Calculated properties

Compound; Symmetry; Method; Result
BaSrZn2F8; I-4, #82; r²SCAN; "root mean square atomic displacement (F, ∥ c, 298 K) 0.148 Å; root-mean-square displacement of fluorine perpendicular to the c axis at 298 K 0.158 Å"
LiCu(SO4)F; C2/c; r²SCAN; "Li a-axis RMS displacement at 298 K 0.132 Å; r.m.s. amplitude of vibration of lithium parallel to the b axis at 298 K 0.183 Å; root mean square atomic displacement (Li, ∥ c, 298 K) 0.147 Å; Cu a-axis RMS displacement at 298 K 0.089 Å; r.m.s. amplitude of vibration of copper parallel to the b axis at 298 K 0.077 Å; root mean square atomic displacement (Cu, ∥ c, 298 K) 0.106 Å"
MgScRhO4; Imma, #74; r²SCAN; "Mg a-axis RMS displacement at 298 K 0.075 Å; r.m.s. amplitude of vibration of magnesium parallel to the b axis at 298 K 0.069 Å; root mean square atomic displacement (Mg, ∥ c, 298 K) 0.077 Å; Sc a-axis RMS displacement at 298 K 0.062 Å; r.m.s. amplitude of vibration of scandium parallel to the b axis at 298 K 0.074 Å; root mean square atomic displacement (Sc, ∥ c, 298 K) 0.074 Å"
CaCu2O4; Pmna, #53; r²SCAN; "O a-axis RMS displacement at 298 K 0.074 Å; r.m.s. amplitude of vibration of oxygen parallel to the b axis at 298 K 0.100 Å; root mean square atomic displacement (O, ∥ c, 298 K) 0.093 Å"